## Y4Ga2O (No. 139)
DFT (PBEsol) results
cell volume (Z = 2): 312.5 Å³

## Mg2Y2AgAu3 (No. 107)
HSE12s results
volume of the conventional unit cell (Z = 2): 335.0 Å³
volume per atom: 20.94 Å³

## Mg2ScCr3O8 (No. 5)
DFT (r2SCAN) results
cell volume (56 atoms): 599.2 Å³

## Al3BAs4 (No. 160)
CHGNet 0.3.0 (machine-learned potential) results
unit-cell volume (hexagonal axes, 24 atoms): 496.6 Å³

## MoSe2 (No. 12)
rVV10 results
volume of the conventional unit cell (Z = 4): 259.4 Å³

## Ge3Si (No. 156)
DFT (r2SCAN) results
cell volume: 88.44 Å³
number of formula units Z: 1

## Hf6ZnBi2 (No. 189)
DFT (r2SCAN) results
unit cell volume: 196.6 Å³
number of formula units Z: 1

## AgHf2Ti (No. 123)
DFT-LDA results
cell volume V: 73.15 Å³
number of formula units Z: 1

## Y2TaNbSe8 (No. 5)
DFT (r2SCAN) results
volume of the conventional unit cell: 598.4 Å³
number of formula units Z: 2

## Mn5Pd (No. 47)
DFT (r2SCAN) results
conventional cell volume: 67.66 Å³
number of formula units Z: 1
volume per atom: 11.28 Å³

## Co4HfGa3 (Im-3m)
MACE-MPA-0 (machine-learned potential) results
unit cell volume: 205.7 Å³
number of atoms in the cell: 16

## TaNb2W3 (No. 123)
HISS+SOC results
unit cell volume: 99.94 Å³
number of atoms in the cell: 6

## K2Sc2TeSeS2 (No. 8)
WC results
conventional cell volume: 402.0 Å³
number of formula units Z: 2

## SrAg2SiS3Se (No. 1)
hybrid DFT (HSE06) results
unit cell volume: 183.7 Å³
number of atoms in the cell: 8

## ReMoTe4 (No. 187)
rev-vdW-DF2 results
cell volume (Z = 1): 153.0 Å³

## TiNbSi4 (No. 22)
PET-OMat-S (machine-learned potential) results
cell volume V: 348.1 Å³
number of atoms in the cell: 24

## Ca2ZnO3 (Cmc21)
DFT (r2SCAN) results
volume of the unit cell: 351.8 Å³
number of formula units Z: 4
volume per atom: 14.66 Å³

## SrY3Pd4 (No. 8)
DFT (r2SCAN) results
unit-cell volume (16 atoms): 374.5 Å³
volume per atom: 23.41 Å³

## RaNdAgTe3 (No. 63)
r²SCAN+rVV10 results
volume of the conventional unit cell (24 atoms): 823.0 Å³

## SnHfO4 (Cmmm)
PET-OMat-S (machine-learned potential) results
conventional cell volume (Z = 2): 152.2 Å³

## Zn4S3O (Cm)
PBE+D3(BJ) results
volume of the unit cell: 279.3 Å³
number of formula units Z: 2

## CsCl-type CuPd
DFT (r2SCAN) results
unit cell volume: 26.46 Å³
number of atoms in the cell: 2
volume per atom: 13.23 Å³

## ScF3 (No. 164)
PET-MAD-S 1.6 (machine-learned potential) results
volume of the unit cell (Z = 1): 47.90 Å³

## La2Rh5B4 (Fmmm)
DFT (r2SCAN) results
volume of the unit cell (Z = 4): 627.3 Å³
volume per atom: 14.26 Å³